First-principles data

Task: estimate the SevenNet-0 (machine-learned potential) result for ZnSnPbTe3 (I4mm, no. 107).
Answer: min. optical phonon freq. at Γ (imag. as negative) -83.34 cm⁻¹

Q: What does r2SCAN meta-GGA give for MgSbTe2Br (C2/m, no. 12) (constrained to the MgSbSe2Br lattice)?
A: The min. optical phonon freq. at Γ (imag. as negative) is 41.55 cm⁻¹.

Q: What does PET-OMAD-S+D3(BJ) (machine-learned potential) give for Ga2CuAuTe4 (I-42m, no. 121)?
A: The min. optical phonon freq. at Γ (imag. as negative) is 28.39 cm⁻¹.

Q: What does DFT (PBEsol) give for chalcopyrite-type CuPN2 (ε_[001] = -2.4%, uniaxial)?
A: The min. optical phonon freq. at Γ (imag. as negative) is 114.8 cm⁻¹, the average high-frequency dielectric constant is 6.823, the orientationally averaged refractive index in the long-wavelength limit is 2.612 and the Δn (ne − no) is -0.055.

Task: estimate the PET-MAD-S 1.6 (machine-learned potential) result for AgAuCuTaTe4 (P222).
Answer: min. optical phonon freq. at Γ (imag. as negative) 36.23 cm⁻¹

Q: What does PET-OMAD-S (machine-learned potential) give for MoLuN3 (Cmcm, no. 63)?
A: The min. optical phonon freq. at Γ (imag. as negative) is 59.96 cm⁻¹, the isotropic average of the lattice thermal conductivity tensor at room temperature is 4.494 W/m-K and the average κL at room temperature (isotopically pure) is 4.518 W/m-K.

Q: What does PET-MAD-S 1.6 (machine-learned potential) give for La2Bi (I4/mmm)?
A: The min. optical phonon freq. at Γ (imag. as negative) is -56.25 cm⁻¹.

Task: estimate the r2SCAN meta-GGA result for ordered Cd0.2Zn0.8Se0.8Te0.2 (Imm2, no. 44).
Answer: min. optical phonon freq. at Γ (imag. as negative) 36.18 cm⁻¹

Task: estimate the HSE06 hybrid DFT result for CdO (I4/m, no. 87) (ε_[100] = +2.4%, uniaxial).
Answer: min. optical phonon freq. at Γ (imag. as negative) 44.68 cm⁻¹

Task: estimate the r2SCAN meta-GGA result for Al2CoNi2FeMn2 (P-4m2, no. 115).
Answer: min. optical phonon freq. at Γ (imag. as negative) 158.2 cm⁻¹

Task: estimate the SevenNet-0 (machine-learned potential) result for Cu2HgSnSe2Te2 (Fmm2) (+1% uniaxial strain along [010], other dimensions held).
Answer: min. optical phonon freq. at Γ (imag. as negative) 32.14 cm⁻¹

Task: estimate the HSE06 hybrid DFT result for AgW5 (Cmmm, no. 65) (biaxially strained by +2% in the (001) plane).
Answer: min. optical phonon freq. at Γ (imag. as negative) -78.76 cm⁻¹

Task: estimate the r²SCAN+D3(BJ) result for ZrHf2Se2Te4 (P3m1, no. 156).
Answer: min. optical phonon freq. at Γ (imag. as negative) 16.92 cm⁻¹

Q: What does DFT (PBEsol) give for half-Heusler BiMgCu?
A: The min. optical phonon freq. at Γ (imag. as negative) is 142.9 cm⁻¹.

Q: What does AM05 give for α-Ti (P6_3/mmc, no. 194)?
A: The min. optical phonon freq. at Γ (imag. as negative) is 126.8 cm⁻¹.

Q: What does PET-MAD-S 1.6 (machine-learned potential) give for Sn4Cu (Ccce, no. 68) (ε_[010] = +2%, uniaxial) (remark: doubtful)?
A: The min. optical phonon freq. at Γ (imag. as negative) is 32.25 cm⁻¹.

Task: estimate the N12 result for K3OI (Pm-3m).
Answer: min. optical phonon freq. at Γ (imag. as negative) 57.66 cm⁻¹

Q: What does HISS give for hcp Al (P63/mmc) (-1.6% uniaxial strain along [0001])?
A: The min. optical phonon freq. at Γ (imag. as negative) is 159.5 cm⁻¹.

Task: estimate the HSE06 hybrid DFT result for Au5Ni (Cmmm, no. 65).
Answer: min. optical phonon freq. at Γ (imag. as negative) 70.58 cm⁻¹

Q: What does HSE06 hybrid DFT give for InCuPtTi (F-43m, no. 216)?
A: The min. optical phonon freq. at Γ (imag. as negative) is 99.45 cm⁻¹.

Q: What does DFT (PBEsol) give for AlCu2AgS4 (I-42m, no. 121)?
A: The min. optical phonon freq. at Γ (imag. as negative) is 63.56 cm⁻¹, the ρph(300 K) in the ab plane is 54.66 uOhm cm, the phonon contribution to the c-axis resistivity at room temperature is 66.73 uOhm cm, the λ is 0.521 and the 300 K electron mean free path is 3.674 nm.

Q: What does SevenNet-l3i5 (machine-learned potential) give for D03 GaFe3?
A: The min. optical phonon freq. at Γ (imag. as negative) is 143.2 cm⁻¹.

Task: estimate the MACE-MPA-0 (machine-learned potential) result for AlB4P3As2 (R3m, no. 160) (at 6 GPa).
Answer: min. optical phonon freq. at Γ (imag. as negative) 76.20 cm⁻¹

Q: What does SevenNet-l3i5 (machine-learned potential) give for Zr2As (I4/mmm) (at 16 GPa)?
A: The min. optical phonon freq. at Γ (imag. as negative) is 104.3 cm⁻¹.